rhombohedral cadmium metatitanate (CdTiO3) by PET-OMAD-S (machine-learned potential) → lowest optical phonon at the zone centre (negative if imaginary) 105.8 cm⁻¹, mean linear thermal expansion coefficient at 300 K 8.310 10⁻⁶/K, mean Grüneisen parameter at 300 K 1.411, heat capacity at constant pressure at 300 K 99.95 J/(mol K), entropy at 298.15 K 104.90 J/(mol K) [experiment: standard entropy = 104.6 J/(mol K) (hexagonal, 298 K); CdTiO3 (phase not stated): heat capacity = 98.5 J/(mol K) (298 K)]
SrCd2Sb2 [P-3m1, #164] by PBEsol → lowest optical phonon at the zone centre (negative if imaginary) 42.45 cm⁻¹, mean linear thermal expansion coefficient at 300 K 14.19 10⁻⁶/K, mean Grüneisen parameter at 300 K 1.321, heat capacity at constant pressure at 300 K 124.35 J/(mol K), entropy at 298.15 K 239.75 J/(mol K)